Calculated properties

Pd5Si4Ti in P4/mmm, in the TiRu5Si4 lattice by BEEF-vdW → computed energy band gap 0.00 eV
BaF8Li2Zr in I-4 by r2SCAN meta-GGA → computed energy band gap 6.78 eV
Br6Cs2Nb in Fm-3m by HSE06 hybrid DFT → computed energy band gap 1.43 eV
rock salt IRb in Fm-3m by r²SCAN+rVV10 → computed energy band gap 4.42 eV [lab value: band gap 6.0 eV (rocksalt, 80 K, direct, Γ15(3/2)-Γ1 interband threshold, optical absorption)]
C16H26Co2O4P2 in P-1 by r²SCAN+rVV10 → computed energy band gap 2.98 eV
CoN3RbU in P21/m by r2SCAN meta-GGA → computed energy band gap 0.37 eV
Ac3K4PaS8 in R-3m by r²SCAN+rVV10 → computed energy band gap 0.00 eV
CuFeSb (11-20) in R3m, film 8.1 angstroms in thickness by HSE06 hybrid DFT → computed energy band gap 0.00 eV
Ag3Te4V in P-43m by HSE06 hybrid DFT → computed energy band gap 1.19 eV
S2Se6SnTiZr2 in Cm, superlattice with 2/2 periodicity by BEEF-vdW → computed energy band gap 0.00 eV
Re3SiAs6 in I4/mmm by HSE06 hybrid DFT → computed energy band gap 0.55 eV
Li5PS in P4/mmm, uniaxial strain ε = +1.6% along [001] by vdW-DF-cx → computed energy band gap 1.39 eV
C14H14Mn2N2O16P2 in P-1 by HSE06 hybrid DFT → computed energy band gap 1.99 eV
PtSbTi6 in Pm-3 by r2SCAN meta-GGA → computed energy band gap 0.00 eV
C5H10N2Se2 in C2/c by HSE06+D3 → computed energy band gap 3.72 eV
MgMoN2 in P63/mmc, +1.5% shear strain between [11-20] and [0001] by DD-RSH-CAM → computed energy band gap 1.26 eV
defect chalcopyrite Al2CdTe4 by r²SCAN+rVV10 → computed energy band gap 2.22 eV
FeMoO6Sr2 in I4/m by DFT-LDA → computed energy band gap 0.00 eV [lab value: band gap 0 eV (tetragonal double perovskite, metallic, no gap)]
BiO3Ru in Pm-3m by PBEsol+DMFT → computed energy band gap 0.00 eV
CrLiO7P2 in C2 by HSE06 hybrid DFT → computed energy band gap 5.07 eV
MgNa2O12P2STi in Cc by HSE06 hybrid DFT → computed energy band gap 3.84 eV
CrK2Se4Zn2 in C2/m by HSE06 hybrid DFT → computed energy band gap 3.04 eV
In4Al2PBi5 in P3m1 by TASK → computed energy band gap 0.00 eV
CsOPaSe2 in P21/m by HSE06 hybrid DFT → computed energy band gap 3.08 eV
AuScS2 in C2/c by HSE06 hybrid DFT → computed energy band gap 1.88 eV
C11b AlCr2, -0.8% biaxial strain parallel to (110) by HSE06 hybrid DFT → computed energy band gap 0.00 eV
BaCl3H in P21/c by HSE06 hybrid DFT → computed energy band gap 6.84 eV
LiO2Sm in Pnma by r²SCANh (remark: 4f levels left out) → computed energy band gap 5.79 eV
CsHNaP in P3m1, 2 GPa by r2SCAN meta-GGA → computed energy band gap 1.78 eV
Ni2TaZn in P4/mmm by r2SCAN meta-GGA → computed energy band gap 0.00 eV
DyErLi2S4 in P2/m by HSE06 hybrid DFT (remark: 4f levels left out) → computed energy band gap 2.87 eV
Nb2Se in P4/nmm by HSE06 hybrid DFT → computed energy band gap 0.00 eV